First-principles data

Y5Si3 on a Si(001) substrate, with Li segregation by r2SCAN with HSE06 band edges (remark: this method failed its lab check) → electron barrier 0.26 eV, hole barrier 0.86 eV
Pt on Ga2AsSb(001) by r2SCAN with HSE06 band edges (remark: this method failed a lab check: a barrier's change between two contacts on one III–V crystal; this method failed a lab check: a barrier's change between two nitrides or other such compounds on Si or Ge) → electron barrier 0.255 eV, hole barrier 0.157 eV
tetragonal CuAl2(211)/cubic ZnS(100) contact by r2SCAN+rVV10 with HSE06 band edges (remark: this method failed a lab check: a barrier's change between two metals on one substrate) → electron barrier 1.35 eV, hole barrier 2.06 eV
LaSi2 on a H-terminated diamond(111) substrate by r2SCAN with HSE06 band edges (remark: this method failed its lab check) → electron barrier 2.40 eV, hole barrier 2.90 eV
tetragonal MoSi2(101)/rhombohedral ZnTiO3(0001) contact, fit 2 by r2SCAN+rVV10 with HSE06 band edges (remark: this method failed a lab check: a barrier's change between two metals on one substrate) → electron barrier 1.04 eV, hole barrier 3.72 eV
CaCO3(10−14) (calcite type) with a Pt3Sn(111) overlayer by r2SCAN+rVV10 with HSE06 band edges → electron barrier 4.58 eV
amorphous Si0.7Sr0.3O1.24N0.31 on GaN by r2SCAN with hybrid band edges (remark: a learned potential made the glass; this method failed a lab check: barrier for electrons) → electron barrier 2.747 eV
Ccce AuSn4(001) on Fd-3m C(111) by r2SCAN+rVV10 with HSE06 band edges (remark: this method failed a lab check: a barrier's change between two metals on one substrate) → electron barrier 4.35 eV, hole barrier 0.957 eV